* Mg4Ni2SiO8 [I4/mmm]: r²SCAN+U cell volume (30 atoms) 285.0 Å³
* VRh6Ga5 [Cmmm]: r2SCAN conventional cell volume (Z = 2) 326.9 Å³
* RbLiS [P4/nmm]: r2SCAN unit cell volume (Z = 2) 141.5 Å³, volume per atom 23.58 Å³
* Al2SeSH2 [P1]: r²SCAN+D3(BJ) unit cell volume (Z = 2) 239.5 Å³
* double perovskite Ca2FeTaO6: r²SCAN+U cell volume V (Z = 2) 234.0 Å³, volume per atom 11.70 Å³
* BaSr2O3 [Cmcm]: MACE-MPA-0 (machine-learned potential) conventional cell volume (Z = 4) 455.2 Å³, volume per atom 18.97 Å³
* Zr2Rh3Au [P-3m1]: r2SCAN volume of the unit cell (6 atoms) 99.66 Å³
* TaNbC2 [R-3m]: PBEsol unit cell volume (hexagonal axes) 131.9 Å³, number of formula units Z 3, volume per atom 10.99 Å³
* PdI5Cl [Ima2]: PBE conventional cell volume (28 atoms) 3561 Å³
* Ba2SrZr3O9 [P4/mmm]: PBE unit cell volume (Z = 1) 223.7 Å³, volume per atom 14.91 Å³
* FeNiP [P-62m]: r2SCAN unit cell volume 101.2 Å³, number of formula units Z 3
* Cd2BN2Cl [C2/c]: PBEsol0 unit cell volume (24 atoms) 410.6 Å³
* YV2Fe10 [Immm]: r2SCAN unit cell volume (Z = 2) 349.4 Å³
* CsInSb4 [Fdd2]: r2SCAN volume of the conventional unit cell 1776 Å³, number of formula units Z 8
* BiSb [R3m]: PBEsol unit-cell volume (hexagonal axes) 192.8 Å³, number of formula units Z 3
* RbOsF6 [R-3]: HSE06 cell volume V (hexagonal axes, 24 atoms) 419.8 Å³
* In3As2Sb [Imm2]: PBE unit cell volume 381.8 Å³, number of formula units Z 2, volume per atom 31.81 Å³
* NiTa2O6 [Pbcn]: r²SCANh cell volume V (Z = 4) 398.5 Å³
* Hf3ZrNb2N6 [P-3m1]: r2SCAN conventional cell volume 136.3 Å³, number of formula units Z 1, volume per atom 11.36 Å³
* InAu2As2P [P3m1]: PET-OMat-S (machine-learned potential) cell volume (12 atoms) 302.5 Å³
* Ba4Mg3Zn [P4/mmm]: PBEsol unit-cell volume 296.6 Å³, number of atoms in the cell 8
* B27 TiSi: PBEsol volume of the conventional unit cell (8 atoms) 116.0 Å³
* CsAlS2 [C2/c]: PBE cell volume (Z = 4) 521.4 Å³, volume per atom 32.59 Å³
* In2GaAlS6 [Cm]: PBE unit cell volume 433.8 Å³, number of formula units Z 2